DFT results

Task: estimate the r2SCAN result for Nb2La3Ge2 [#139] (remark: the magnetic order is undecided).
Answer: net magnetic moment 0.00 μB per formula unit

Task: estimate the r2SCAN result for TbCsS2 [#194] (remark: other calculations of this phase find no net moment).
Answer: magnetic moment 6.0 μB per formula unit

Task: estimate the HLE17 result for AgCuCr2SbS6 [#5] (remark: another spin order may be lower).
Answer: magnetic moment per formula unit 5.00 μB

Q: What does PBEsol give for MnPt6Co4Fe [#25] (remark: another spin order may be lower)?
A: The net magnetic moment is 15.88 μB/formula unit.

Q: What does r2SCAN give for Zr2CuSi4 [Cmcm]?
A: The total magnetic moment is 0.00 μB/formula unit.

Q: What does BLYP give for PtFe2B2 [#127] (remark: another spin order may be lower)?
A: The total magnetization per formula unit is 4.01 μB.

Task: estimate the r2SCAN result for C14 Ni3Ti2Si.
Answer: magnetic moment per formula unit 1.63 μB

Task: estimate the r2SCAN result for CsRbSc2O4 [Pm].
Answer: magnetic moment 0.00 μB/formula unit

Q: What does LDA give for KTaO3 [Pm-3m]?
A: The magnetic moment is 0.00 μB/formula unit.

Q: What does r2SCAN give for Ga3AgY4 [#194]?
A: The net magnetic moment is 0.00 μB per formula unit.

Q: What does HSE06 give for Co3HfSc2 [#123]?
A: The total spin moment is 1.25 μB/formula unit.

Task: estimate the PW91 result for CoF2 [#136] (remark: other calculations of this phase find no net moment).
Answer: magnetic moment 3.0 μB/formula unit

Q: What does r²SCAN+U give for Bi2FeCrO6 [Pc]?
A: The net moment is 0.00 μB/formula unit.

Task: estimate the HSE06 result for SnCuF6 [#87] (remark: another spin order may be lower).
Answer: net moment 1.00 μB/formula unit

Q: What does r²SCAN+U+rVV10 give for NbSnCoO6 [#18]?
A: The net moment per formula unit is 0.00 μB.

Task: estimate the r²SCANh result for Li2ZnSiS4 [I-4].
Answer: total magnetic moment 0.00 μB/formula unit